According to r2SCAN, harmonic, C2MgN2Si3 (Pmn2_1) has an ω_upper/ω_lower of the lowest phonon gap (r2SCAN, 1 if none) of 1.01, a zero-point energy E_ZP from r2SCAN phonons of 104.4 meV/atom and a lattice vibrational entropy (r2SCAN, T = 298 K) of 76.8 J/(mol K).
At the PBEsol+DMFT level, a (11-20)-oriented surface of Co3NiPd (R3m) (5.1 Å film) shows an electronic specific heat coefficient C_el/T of 116.30 mJ/(mol K²).
According to DFT (r2SCAN), Mg5Sc (Cmmm) has a convex hull distance ΔE_hull of 9 meV/atom, a cohesive energy per atom of 2.11 eV/atom, a DOS at E_F of 0.58 per eV per atom, a bare Sommerfeld coefficient of 8.22 mJ/(mol K²) and a density ρ of 2.02 g/cm3.
At the DFT (r2SCAN) level, Ce2HfLiS5 (Cmc2_1) shows a convex hull distance ΔE_hull of 43 meV/atom, a cohesive energy per atom of 5.48 eV/atom, a DOS at E_F of 0.44 per eV per atom, a bare Sommerfeld coefficient of 9.27 mJ/(mol K²), a density ρ of 5.51 g/cm3 and a formation energy with SOC of -2.067 eV/atom.
According to PBEsol+DMFT, CdCrIO6 (P-31m) has an electronic specific heat coefficient C_el/T of 52.506 mJ/(mol K²).
According to DFT (r2SCAN), BaCa2Al (P4/mmm) has a convex hull distance ΔE_hull of 85 meV/atom, a cohesive energy per atom of 2.52 eV/atom, a DOS at E_F of 0.67 per eV per atom, a bare Sommerfeld coefficient of 6.36 mJ/(mol K²) and a density ρ of 2.63 g/cm3.
According to DFT (r2SCAN), orthorhombic CuSe2 has a convex hull distance ΔE_hull of 0.0 meV/atom, a cohesive energy per atom of 3.12 eV/atom, a DOS at E_F of 0.47 per eV per atom, a bare Sommerfeld coefficient of 3.33 mJ/(mol K²) and a density ρ of 6.27 g/cm3.
At the first-order quasi-harmonic phonons in HSE06 (with r2SCAN's k-mesh correction) level, Al2GeTe (I-42d) shows a Reuss bulk modulus B_R at 300 K (HSE06) of 53.9 GPa, a mean α_L (HSE06, 300–1000 K) of 6.6 ppm/°C, an average linear thermal expansion coefficient at 300 K (HSE06) of 5.9 ppm/°C, a thermodynamic Grüneisen parameter at 300 K calculated with the HSE06 hybrid functional of 0.69, a HSE06 isobaric heat capacity at 300 K of 90.8 J/(mol K) and a HSE06 thermal pressure coefficient at 300 K of 0.97 MPa/K.